Calculated properties

We ran r²SCAN on Ir₃Rh₂La₈ [No. 12] and found that its states at the Fermi level per eV per atom of its element (La 5d) is 0.63, its states at the Fermi level per eV per atom of its element (La 4f) is 0.064, its states at the Fermi level per eV per atom of its element (Rh 4d) is 0.15 and its states at the Fermi level per eV per atom of its element (Ir 5d) is 0.11.

We ran r²SCAN on Ga₃Pd₄La₂Sb [No. 115] and found that its states at the Fermi level per eV per atom of its element (Sb 5p) is 0.29.

We ran r²SCAN on Zn₄CuPd₁₅ [No. 123] and found that its states at the Fermi level per eV per atom of its element (Pd 4d) is 1.13, its states at the Fermi level per eV per atom of its element (Cu 3d) is 0.16 and its states at the Fermi level per eV per atom of its element (Zn 3d) is 0.015.

We ran r²SCAN on IrNi₂YB [No. 123] and found that its states at the Fermi level per eV per atom of its element (Y 4d) is 0.13, its states at the Fermi level per eV per atom of its element (Ni 3d) is 0.36, its states at the Fermi level per eV per atom of its element (Ir 5d) is 0.27 and its states at the Fermi level per eV per atom of its element (B 2p) is 0.20.

When SnNiS [No. 198] is calculated with r²SCAN, the states at the Fermi level per eV per atom of its element (Ni 3d) is 0.15, the states at the Fermi level per eV per atom of its element (Sn 5s) is 0.016, the states at the Fermi level per eV per atom of its element (Sn 5p) is 0.053 and the states at the Fermi level per eV per atom of its element (S 3p) is 0.072.

We ran r²SCAN on Ga₂BaH₂ [No. 164] and found that its states at the Fermi level per eV per atom of its element (Ba 5d) is 0.082, its states at the Fermi level per eV per atom of its element (Ga 4s) is 0.001, its states at the Fermi level per eV per atom of its element (Ga 4p) is 0.049 and its states at the Fermi level per eV per atom of its element (H 1s) is 0.002.

When IrNi₃Te₈ [No. 12] is calculated with r2SCAN+rVV10, the states at the Fermi level per eV per atom of its element (Ni 3d) is 0.44, the states at the Fermi level per eV per atom of its element (Ir 5d) is 0.23, the states at the Fermi level per eV per atom of its element (Te 5s) is 0.022 and the states at the Fermi level per eV per atom of its element (Te 5p) is 0.37.

We ran r²SCAN on Au₁₀Pd₂Sr [No. 69] and found that its states at the Fermi level per eV per atom of its element (Sr 4d) is 0.21, its states at the Fermi level per eV per atom of its element (Pd 4d) is 0.33 and its states at the Fermi level per eV per atom of its element (Au 5d) is 0.084.

We ran r2SCAN+rVV10 on Sc₄CBr₄Cl [No. 12] and found that its states at the Fermi level per eV per atom of its element (Sc 3d) is 0.90, its states at the Fermi level per eV per atom of its element (C 2p) is 0.057, its states at the Fermi level per eV per atom of its element (Br 4p) is 0.054 and its states at the Fermi level per eV per atom of its element (Cl 3p) is 0.033.

We ran r²SCAN on SnIrY [No. 62] and found that its states at the Fermi level per eV per atom of its element (Y 4d) is 0.45, its states at the Fermi level per eV per atom of its element (Ir 5d) is 0.39, its states at the Fermi level per eV per atom of its element (Sn 5s) is 0.033 and its states at the Fermi level per eV per atom of its element (Sn 5p) is 0.39.

We ran r²SCAN on Sc₃YSe₂ [No. 12] and found that its states at the Fermi level per eV per atom of its element (Y 4d) is 0.47, its states at the Fermi level per eV per atom of its element (Sc 3d) is 0.58 and its states at the Fermi level per eV per atom of its element (Se 4p) is 0.036.

When RhNiCr₂ [No. 59] is calculated with r²SCAN, the states at the Fermi level per eV per atom of its element (Cr 3d) is 0.77, the states at the Fermi level per eV per atom of its element (Ni 3d) is 0.68 and the states at the Fermi level per eV per atom of its element (Rh 4d) is 0.61.

We ran r²SCAN on Fe₂ZrSc [No. 225] and found that its states at the Fermi level per eV per atom of its element (Sc 3d) is 0.40, its states at the Fermi level per eV per atom of its element (Zr 4d) is 0.51 and its states at the Fermi level per eV per atom of its element (Fe 3d) is 1.57.

When YMn2GaC [Cmcm] is calculated with r²SCAN, the states at the Fermi level per eV per atom of its element (Y 4d) is 0.27, the states at the Fermi level per eV per atom of its element (Mn 3d) is 0.47, the states at the Fermi level per eV per atom of its element (Ga 4s) is 0.016, the states at the Fermi level per eV per atom of its element (Ga 4p) is 0.16 and the states at the Fermi level per eV per atom of its element (C 2p) is 0.11.

When Ga₃MoMg₂ [No. 63] is calculated with r²SCAN, the states at the Fermi level per eV per atom of its element (Mo 4d) is 0.52, the states at the Fermi level per eV per atom of its element (Ga 4s) is 0.012 and the states at the Fermi level per eV per atom of its element (Ga 4p) is 0.20.

When Ti4PdCu [Cmmm] is calculated with r²SCAN, the states at the Fermi level per eV per atom of its element (Ti 3d) is 0.61, the states at the Fermi level per eV per atom of its element (Pd 4d) is 0.34 and the states at the Fermi level per eV per atom of its element (Cu 3d) is 0.069.

We ran r²SCAN on Hf3NbO [Pm-3m] and found that its states at the Fermi level per eV per atom of its element (Hf 5d) is 0.41, its states at the Fermi level per eV per atom of its element (Nb 4d) is 0.73 and its states at the Fermi level per eV per atom of its element (O 2p) is 0.024.

When Ir₄RuCr [No. 12] is calculated with r²SCAN, the states at the Fermi level per eV per atom of its element (Cr 3d) is 0.81, the states at the Fermi level per eV per atom of its element (Ru 4d) is 0.82 and the states at the Fermi level per eV per atom of its element (Ir 5d) is 0.87.

When Sn₃InIr₂Ca₂ [No. 8] is calculated with r²SCAN, the states at the Fermi level per eV per atom of its element (Ca 3d) is 0.28, the states at the Fermi level per eV per atom of its element (Ir 5d) is 0.41, the states at the Fermi level per eV per atom of its element (In 5s) is 0.040, the states at the Fermi level per eV per atom of its element (In 5p) is 0.33, the states at the Fermi level per eV per atom of its element (Sn 5s) is 0.036 and the states at the Fermi level per eV per atom of its element (Sn 5p) is 0.33.

We ran r²SCAN on AlZn₆Cu₂ [No. 12] and found that its states at the Fermi level per eV per atom of its element (Cu 3d) is 0.088, its states at the Fermi level per eV per atom of its element (Zn 3d) is 0.009 and its states at the Fermi level per eV per atom of its element (Al 3p) is 0.27.

We ran r²SCAN on Mg5Pt4Sn [P4/mmm] and found that its states at the Fermi level per eV per atom of its element (Pt 5d) is 0.10, its states at the Fermi level per eV per atom of its element (Sn 5s) is 0.077 and its states at the Fermi level per eV per atom of its element (Sn 5p) is 0.33.

We ran r²SCAN on Mo₃V₃Ge₂ [No. 155] and found that its states at the Fermi level per eV per atom of its element (V 3d) is 0.60, its states at the Fermi level per eV per atom of its element (Mo 4d) is 0.37, its states at the Fermi level per eV per atom of its element (Ge 4s) is 0.007 and its states at the Fermi level per eV per atom of its element (Ge 4p) is 0.052.

We ran r²SCAN on Ba8Au3Si43 [R32] and found that its states at the Fermi level per eV per atom of its element (Ba 5d) is 0.56, its states at the Fermi level per eV per atom of its element (Au 5d) is 0.042 and its states at the Fermi level per eV per atom of its element (Si 3p) is 0.26.

When Sn₄PdCo [No. 166] is calculated with r²SCAN, the states at the Fermi level per eV per atom of its element (Co 3d) is 0.63, the states at the Fermi level per eV per atom of its element (Pd 4d) is 0.14, the states at the Fermi level per eV per atom of its element (Sn 5s) is 0.070 and the states at the Fermi level per eV per atom of its element (Sn 5p) is 0.21.

We ran r²SCAN on Pd₉NiNb₂ [No. 123] and found that its states at the Fermi level per eV per atom of its element (Nb 4d) is 0.49, its states at the Fermi level per eV per atom of its element (Ni 3d) is 1.95 and its states at the Fermi level per eV per atom of its element (Pd 4d) is 0.11.

We ran r²SCAN on AlGaPt₄Sc₂ [No. 38] and found that its states at the Fermi level per eV per atom of its element (Sc 3d) is 0.74, its states at the Fermi level per eV per atom of its element (Pt 5d) is 0.18, its states at the Fermi level per eV per atom of its element (Ga 4s) is 0.065, its states at the Fermi level per eV per atom of its element (Ga 4p) is 0.52 and its states at the Fermi level per eV per atom of its element (Al 3p) is 0.49.

We ran r2SCAN+rVV10 on NaAg2Np3S8 [R3m] and found that its states at the Fermi level per eV per atom of its element (Ag 4d) is 0.21, its states at the Fermi level per eV per atom of its element (Np 6d) is 0.025, its states at the Fermi level per eV per atom of its element (Np 5f) is 0.26 and its states at the Fermi level per eV per atom of its element (S 3p) is 0.19.

When Hf2ZnGa [Amm2] is calculated with r²SCAN, the states at the Fermi level per eV per atom of its element (Hf 5d) is 0.99, the states at the Fermi level per eV per atom of its element (Zn 3d) is 0.027, the states at the Fermi level per eV per atom of its element (Ga 4s) is 0.011 and the states at the Fermi level per eV per atom of its element (Ga 4p) is 0.20.

We ran r²SCAN on LiNb8O14 [Pbam] and found that its states at the Fermi level per eV per atom of its element (Nb 4d) is 0.40 and its states at the Fermi level per eV per atom of its element (O 2p) is 0.045.

When PtRh₈ [No. 139] is calculated with r²SCAN, the states at the Fermi level per eV per atom of its element (Rh 4d) is 1.33 and the states at the Fermi level per eV per atom of its element (Pt 5d) is 0.74.

We ran r²SCAN on SrScGa [P4/nmm] and found that its states at the Fermi level per eV per atom of its element (Sr 4d) is 0.26, its states at the Fermi level per eV per atom of its element (Sc 3d) is 0.62, its states at the Fermi level per eV per atom of its element (Ga 4s) is 0.021 and its states at the Fermi level per eV per atom of its element (Ga 4p) is 0.36.

We ran r²SCAN on Ti₃NSe [No. 63] and found that its states at the Fermi level per eV per atom of its element (Ti 3d) is 1.06, its states at the Fermi level per eV per atom of its element (N 2p) is 0.066 and its states at the Fermi level per eV per atom of its element (Se 4p) is 0.090.